{"compound": "monoclinic Ca2AsPO7", "space_group": "No. 8", "method": "DFT (r2SCAN)", "elastic constant (C46) [GPa]": 24.1}
{"compound": "(0001) trigonal La2Pd6B surface", "space_group": "No. 164", "system": "5.3 Å film", "method": "DFT (r2SCAN)", "density of states within about 0.2 eV of the Fermi level [states/eV per atom]": 0.337}
{"compound": "ilmenite-type CoTiO3", "method": "r²SCAN+U", "remark": "the highest polar mode's", "TO phonon at Γ [cm⁻¹]": 679}
{"compound": "cubic SrMg3In", "space_group": "No. 225", "method": "DFT (r2SCAN)", "density [g/cm³]": 3.42, "energy above competing phases [meV/atom]": 42, "cohesive energy [eV/atom]": 2.08, "states at Fermi level [per eV per atom]": 0.36}
{"compound": "tetragonal Sc4NiRh3", "space_group": "No. 123", "method": "DFT (r2SCAN)", "shear modulus [GPa]": 53.2, "Young's modulus [GPa]": 142, "Poisson ratio": 0.33, "density [g/cm³]": 6.96, "hydrostatic bulk modulus [GPa]": 140, "universal anisotropy index": 0.22}
{"compound": "tetragonal K3FeO2", "space_group": "No. 92", "method": "DFT (r2SCAN)", "mean electron mass [m_e]": 1.70}
{"compound": "MgNb3O8", "space_group": "Cm", "system": "(010) surface, ending in half a plane of MgNb3O8 over MgNb3O8, from the bulk band edges", "method": "hybrid DFT (HSE06)", "surface ionization energy [eV]": 4.13}
{"compound": "tetragonal LiGdOS", "space_group": "No. 129", "method": "DFT (r2SCAN)", "energy above hull [meV/atom]": 41, "cohesive energy [eV/atom]": 5.51, "density [g/cm³]": 5.50}
{"compound": "Pt4GaSi", "space_group": "P4/mmm", "method": "DFT (r2SCAN)", "states at Fermi level with spin-orbit coupling [per eV per atom]": 0.14}
{"compound": "AuSn2Te", "space_group": "R3m", "method": "r²SCAN+rVV10", "colour CIELAB (L*)": 88, "colour CIELAB (a*)": -1, "colour CIELAB (b*)": 4, "colour CIELAB (C*)": 4}
{"compound": "orthorhombic CuGaTeSe", "space_group": "No. 24", "method": "r²SCAN+rVV10 and r²SCAN", "elastic constant (C44) [GPa]": 40.2, "elastic constant (C55) [GPa]": 39.2, "elastic constant (C66) [GPa]": 41.3}
{"compound": "tetragonal Cr5Ge3", "space_group": "No. 140", "method": "DFT (r2SCAN)", "spin moment of Cr [μB]": 3.04}
{"compound": "trigonal AcNiPuO6", "space_group": "No. 149", "method": "r²SCAN+U shifted to the HSE06 gap", "refractive index at 589 nm (across c)": 2.44, "refractive index at 589 nm (along c)": 2.32}
{"compound": "tetragonal RhNbO4", "space_group": "No. 113", "method": "DFT (r2SCAN)", "volume [Å³/atom]": 11.2}
{"compound": "orthorhombic BaBi2O4", "space_group": "No. 63", "method": "hybrid DFT (HSE06)", "lowest optical phonon at the zone centre (negative if imaginary) [cm⁻¹]": -168.8}
{"compound": "La5Rh3Ga2", "space_group": "I213", "method": "DFT (r2SCAN)", "plasma frequency [eV]": 1.80, "rms Fermi velocity [×10⁵ m/s]": 1.62, "resistivity times mean free path [×10⁻¹⁶ Ω m²]": 28.0, "spin polarisation of current [%]": 3}
{"compound": "orthorhombic La2Ir2Al", "space_group": "No. 64", "method": "DFT (r2SCAN)", "field gradient Vzz (La) [×10²¹ V/m²]": -9.71, "field gradient's asymmetry (La)": 0.25, "quadrupole coupling size (La) [MHz]": 48.4, "highest NQR line (La) [MHz]": 10.3, "field gradient Vzz (Al) [×10²¹ V/m²]": 4.20, "field gradient's asymmetry (Al)": 0.50}
{"compound": "rhombohedral Na2SnGeBr6", "space_group": "No. 146", "method": "r²SCAN+rVV10", "hole mass (in the ab plane) [m_e]": 0.63, "hole mass (along c) [m_e]": 0.69}
{"compound": "BaV8O21", "space_group": "P-1", "method": "hybrid DFT (HSE06)", "calculated band gap [eV]": 2.41}
{"compound": "triclinic In2GaAl2BAs6", "space_group": "No. 1", "system": "P1 order with 55% unlike pairs", "method": "hybrid DFT (HSE06)", "calculated band gap [eV]": 0.81}
{"compound": "Mg2NiO3", "space_group": "P-3m1", "system": "at 600 K", "method": "r²SCAN+U", "lattice thermal conductivity within one 100 nm grain (a) [W/(m K)]": 9.8, "lattice thermal conductivity within one 100 nm grain (b) [W/(m K)]": 9.8, "lattice thermal conductivity within one 100 nm grain (c) [W/(m K)]": 5.4}
{"compound": "orthorhombic BaAl2Te2Se2", "space_group": "No. 66", "system": "conduction-band electrons", "method": "r²SCAN + spin-orbit coupling", "highest power factor over relaxation time (300 K) [×10¹⁰ W/(m K² s)]": 4.6, "highest power factor over relaxation time (600 K) [×10¹⁰ W/(m K² s)]": 14, "highest power factor over relaxation time (900 K) [×10¹⁰ W/(m K² s)]": 22}
{"compound": "Dy2OS2", "space_group": "Pnma", "system": "N on S's site, site 4c at 0.4 0.25 0.01", "method": "r²SCAN with HSE06 band edges", "remark": "further charges may be stable; 4f levels left out", "transition level above valence band (0/-1) [eV]": 0.77, "transition level below conduction band (0/-1) [eV]": 2.36}
{"compound": "rhombohedral ordered CdTe0.5S0.5", "space_group": "No. 160", "method": "r²SCAN+rVV10", "gap slope with pressure [meV/GPa]": 14.4, "calculated gap slope with log volume [eV]": -0.72, "calculated least direct gap slope with log volume [eV]": -0.72, "hydrostatic bulk modulus [GPa]": 50.1}